First-principles data

| formula | symmetry | functional | result |
|---|---|---|---|
| Hf2ZrNi4Si4 | Immm | r²SCAN | volume of the conventional unit cell (22 atoms) 306.5 Å³ |
| GaInNSb | R3m | rev-vdW-DF2 | unit-cell volume (hexagonal axes, Z = 3) 241.6 Å³ |
| Ru2In3Pb | Pmma | GGA-PBEsol | unit cell volume (12 atoms) 256.2 Å³ |
| Mg3CrN4 | Pmn21 | r²SCAN | unit cell volume 191.5 Å³; number of formula units Z 2 |
| BiO<sub>8</sub>PRb<sub>2</sub>W | Ibca | r²SCAN | unit cell volume 1825 Å³; number of formula units Z 8 |
| C<sub>8</sub>H<sub>7</sub>ONS | Pc | r2SCAN+D4 | cell volume V 373.0 Å³; number of atoms in the cell 36 |
| Ag3Ga | Pm-3m | MS2 | unit cell volume 65.54 Å³; number of formula units Z 1; volume per atom 16.39 Å³ |
| BaMg2O3 | Immm | r²SCAN | conventional cell volume 158.1 Å³; number of formula units Z 2 |
| wolframite-type MnMoO4 | P2/c | r²SCAN | unit cell volume (Z = 2) 134.0 Å³; volume per atom 11.17 Å³ |
| Pr<sub>5</sub>Pt<sub>7</sub>Sr<sub>2</sub> | Pnma | r2SCAN+rVV10 | cell volume (56 atoms) 1382 Å³ |
| Cd<sub>2</sub>S<sub>2</sub>SeZn | I-4m2 | r²SCAN | conventional cell volume 292.6 Å³; number of atoms in the cell 12 |
| Al<sub>5</sub>As<sub>4</sub>Ga<sub>2</sub>Sb<sub>3</sub> | R3m | LC-ωPBE | unit cell volume (hexagonal axes, 42 atoms) 1026 Å³ |
| FeSi-type CrSi | - | MACE-MPA-0 (machine-learned potential) | cell volume V (Z = 4) 100.3 Å³ |
| Ba3Cr2O8 | R-3m | PBE+U | unit cell volume (hexagonal axes, Z = 3) 628.3 Å³ |
| AlPS<sub>4</sub> | P222 | HSE06+D3 | volume of the unit cell 288.5 Å³; number of atoms in the cell 12 |
| HfTaCN | P3m1 | GGA-PBEsol | unit cell volume 44.79 Å³; number of formula units Z 1 |
| TiNbWAg | Pmmm | GGA-PBEsol | volume of the conventional unit cell (4 atoms) 65.37 Å³; volume per atom 16.34 Å³ |
| InIrLi<sub>2</sub> | F-43m | PET-OMAD-S (machine-learned potential) | unit-cell volume 242.2 Å³; number of formula units Z 4 |
| AlCuSeTe | Cc | HSE06 | unit cell volume 394.7 Å³; number of atoms in the cell 16; volume per atom 24.67 Å³ |
| Bi<sub>2</sub>SnTe<sub>4</sub> | I-4m2 | PET-OMat-S (machine-learned potential) | volume of the conventional unit cell (Z = 2) 504.9 Å³ |
| CuPt-ordered AlAs<sub>2</sub>Ga | - | PET-OMat-S (machine-learned potential) | conventional cell volume (hexagonal axes) 284.1 Å³; number of formula units Z 3 |
| tetragonal AgCl<sub>2</sub>Cs | - | r²SCAN | unit cell volume 253.2 Å³; number of formula units Z 2 |
| K<sub>4</sub>ScSe<sub>8</sub>Y<sub>3</sub> | R-3m | r2SCAN+rVV10 | cell volume V (hexagonal axes, Z = 3) 1337 Å³; volume per atom 27.85 Å³ |
| PtIrSi | P4/nmm | r2SCAN-L | unit cell volume 91.87 Å³; number of atoms in the cell 6 |